Computed values

lanthanum monogermanide in Cmcm, orthorhombic by HISS => unit cell volume (Z = 4) 214.9 Å³
Cd2ScSbO6 in R3, rhombohedral by HSE06 => unit cell volume (hexagonal axes) 379.8 Å³, number of atoms in the cell 30, volume per atom 12.66 Å³
Cu2AuVSe4 in P-42m by r2SCAN => unit cell volume (8 atoms) 187.1 Å³
Ca2TiGeN4 in I-4, tetragonal by PBEsol => unit cell volume 219.2 Å³, number of atoms in the cell 16
Hg3GeO4 in P1 by HSE06+D3(BJ) => unit cell volume 141.4 Å³, number of formula units Z 1
Y2Ni2O7 in Fd-3m by r2SCAN => unit cell volume 943.4 Å³, number of formula units Z 8
Hf3GeO8 in P-43m, cubic by PBEsol => unit cell volume (Z = 1) 126.9 Å³
MgZnSSe in P4/mmm, tetragonal by r2SCAN => unit cell volume (4 atoms) 73.23 Å³, volume per atom 18.31 Å³